Calculated properties

| Crystal | Space group | Case | Theory | Result | experimental value |
|---|---|---|---|---|---|
| monoclinic zirconium trisulphide | P2₁/m | uniaxially strained by -2.25% along [001], zero transverse strain | r2SCAN+rVV10 | calculated smallest direct gap 1.523 eV | unstrained ZrS3 (ZrSe3 type, P21/m): smallest direct gap 2.57 eV (single crystal, E perpendicular to b, optical absorption) |
| Mg contact to 6H-SiC(0001) | - | - | r2SCAN meta-GGA | interface energy 1.11 J/m² | - |
| tetragonal Ta₄Rh₅Sb₅ | I4̄ | (120)-oriented surface, Ta₄Rh₅Sb₅ termination above Ta₄Rh₅Sb₅ | r2SCAN meta-GGA | surface energy 1.76 J/m² | - |
| PdTcBr6 | C2/m | - | r2SCAN+rVV10 | electron density of states mass 1.6 m_e; effective density of conduction states at 300 K 5e+19 per cm³; distance to the next conduction band of its spin 0.20 eV; hole mass 2.7 m_e; hole density of states mass 6.3 m_e; effective density of valence states at 300 K 4e+20 per cm³ | - |